Task: estimate the DFT (r2SCAN) result for cubic AlPdLi2 (#216).
Answer: density of states N(E) averaged over approximately EF ± 0.2 eV 0.350 states/eV per atom, ⟨vF⟩ 8.937 10⁵ m/s, directionally averaged bare plasma frequency 7.611 eV and ρ × λ (directional average) 8.266 10⁻¹⁶ Ω m²

Task: estimate the hybrid DFT (HSE06) result for Ni2CuAl (P4/mmm).
Answer: density of states N(E) averaged over approximately EF ± 0.2 eV 0.163 states/eV per atom

Task: estimate the r2SCAN+SOC result for Zn2InSb2 (Fmm2).
Answer: density of states N(E) averaged over approximately EF ± 0.2 eV 0.302 states/eV per atom and relative energy E_rel (reference: P-3m1 structure) 53.87 meV per atom

Task: estimate the r2SCAN+SOC result for tetragonal CoCuSe2 (#115) (lattice fixed to that of MnCoSe2).
Answer: density of states N(E) averaged over approximately EF ± 0.2 eV 0.883 states/eV per atom, max. atomic spin moment ms 2.188 Bohr magnetons and largest magnitude of the atomic orbital moment μL 0.160 Bohr magnetons